Calculated properties

| Crystal | Symmetry | Method | Cell volume V [Å³] | Number of formula units Z | Volume per atom [Å³] |
|---|---|---|---|---|---|
| cubic Ta6AlSb | Pm-3 | rSCAN | 143.4 | 1 | 17.93 |